Calculated properties

Task: estimate the EAM (force field) result for intermetallic FeCoNi2 (Pmm2, orthorhombic).
Answer: volume of the conventional unit cell (Z = 3) 133.8 Å³ and volume per atom 11.15 Å³

Q: What does PET-OMAD-S (machine-learned potential) give for vacancy-ordered double perovskite Rb2SnCl6 (Fm-3m)?
A: The unit cell volume is 1029 Å³ and the number of formula units Z is 4.

Q: What does r2SCAN give for intermetallic ZrPdAg (I4mm, tetragonal)?
A: The volume of the unit cell is 107.9 Å³, the number of formula units Z is 2 and the volume per atom is 17.98 Å³.

Q: What does PBEsol give for the lithium magnesium zinc nitride Li2MgZnN2 (R3m, rhombohedral)?
A: The volume of the conventional unit cell (hexagonal axes, 18 atoms) is 177.4 Å³.

Task: estimate the PBE+D3(BJ) result for NbWS2Se2 (Cm, monoclinic).
Answer: volume of the unit cell 462.5 Å³ and number of formula units Z 4

Task: estimate the r²SCAN+rVV10 result for intermetallic CeMgPd (P-62m, hexagonal).
Answer: conventional cell volume 206.4 Å³, number of formula units Z 3 and volume per atom 22.93 Å³

Q: What does r²SCAN+rVV10 give for the potassium indium telluride KIn3Te5 (P2_13, cubic)?
A: The unit-cell volume (36 atoms) is 1293 Å³ and the volume per atom is 35.93 Å³.

Q: What does r2SCAN give for NaLiMg2F6 (Pmc21)?
A: The conventional cell volume (20 atoms) is 216.2 Å³ and the volume per atom is 10.81 Å³.

Task: estimate the r²SCAN+D4 result for Bi4SeS2 (R-3m, rhombohedral).
Answer: volume of the conventional unit cell (hexagonal axes) 618.0 Å³, number of atoms in the cell 21 and volume per atom 29.43 Å³

Q: What does r2SCAN give for the cesium rubidium gallium oxide CsRb2GaO3 (C2/m, monoclinic)?
A: The conventional cell volume (28 atoms) is 592.5 Å³ and the volume per atom is 21.16 Å³.

Q: What does rev-vdW-DF2 give for intermetallic ScAu5 (P-62m, hexagonal)?
A: The unit cell volume (Z = 1) is 107.0 Å³.

Q: What does PBEsol give for the tantalum molybdenum silicide Ta2MoSi6 (C222, orthorhombic)?
A: The cell volume (18 atoms) is 251.5 Å³.

Task: estimate the r2SCAN result for K3B2Ta2NbO12 (Amm2).
Answer: volume of the conventional unit cell 526.2 Å³ and number of atoms in the cell 40

Q: What does r²SCAN+D3(BJ) give for SnPt3Te8 (P-3m1)?
A: The cell volume V (Z = 1) is 313.6 Å³.

Q: What does PET-OMat-S+D3(BJ) (machine-learned potential) give for CdSiBi2 (I-42d)?
A: The volume of the unit cell is 538.0 Å³ and the number of formula units Z is 4.

Q: What does PBEsol give for the aluminum zirconium nitride AlZr4N3 (P6_3/mmc, hexagonal)?
A: The volume of the conventional unit cell is 222.6 Å³ and the number of formula units Z is 2.

Task: estimate the r2SCAN result for intermetallic Sc2Cu2Zn15 (R-3m, rhombohedral).
Answer: cell volume (hexagonal axes, 57 atoms) 832.8 Å³

Q: What does r2SCAN give for the lanthanum gold zinc silicide LaAuZn2Si (Imm2, orthorhombic)?
A: The cell volume is 193.5 Å³, the number of atoms in the cell is 10 and the volume per atom is 19.35 Å³.

Q: What does r²SCAN+D3(BJ)-ATM give for the molybdenum phosphide Mo2P3 (Amm2, orthorhombic)?
A: The conventional cell volume (10 atoms) is 154.1 Å³.

Q: What does PBEsol give for Cs2Cd3Te4 (Ibam)?
A: The unit cell volume (36 atoms) is 1343 Å³.

Task: estimate the PET-MAD-S 1.6 (machine-learned potential) result for the tungsten titanium carbide WTiC2 (Pmm2, orthorhombic).
Answer: cell volume (Z = 1) 42.15 Å³

Q: What does r²SCAN-L give for In3Ga2P4As (Imm2, orthorhombic)?
A: The unit cell volume is 481.0 Å³, the number of formula units Z is 2 and the volume per atom is 24.05 Å³.

Q: What does r2SCAN give for In6S7 (P21/m)?
A: The unit cell volume (26 atoms) is 608.9 Å³.

Task: estimate the HSE06 result for intermetallic BaSn2 (P6_3/mmc, hexagonal).
Answer: volume of the conventional unit cell (Z = 2) 215.5 Å³

Q: What does PBEsol give for Eu3Sn2Se2Te3 (R3m, rhombohedral)?
A: The unit cell volume (hexagonal axes) is 900.3 Å³ and the number of atoms in the cell is 30.

Task: estimate the HSE06 result for intermetallic LiHfPtIn (F-43m, cubic).
Answer: volume of the conventional unit cell (16 atoms) 268.4 Å³

Q: What does r2SCAN give for PbCd2SeTe2 (Cm, monoclinic)?
A: The unit cell volume is 436.5 Å³, the number of atoms in the cell is 12 and the volume per atom is 36.37 Å³.

Q: What does WC give for intermetallic Cu8Ru (I4/mmm, tetragonal)?
A: The cell volume is 208.9 Å³ and the number of atoms in the cell is 18.

Q: What does r2SCAN give for LiScP (P-62m)?
A: The cell volume (9 atoms) is 143.2 Å³ and the volume per atom is 15.91 Å³.

Q: What does r2SCAN give for the tantalum silicide Ta3Si (Cmcm, orthorhombic)?
A: The cell volume is 271.8 Å³, the number of atoms in the cell is 16 and the volume per atom is 16.99 Å³.

Q: What does r2SCAN give for Y2Zn2TaN5 (Cm)?
A: The unit cell volume is 1573 Å³ and the number of formula units Z is 12.

Q: What does PBE0 give for CaPbLu7Al7O24 (P1)?
A: The unit cell volume (40 atoms) is 414.8 Å³.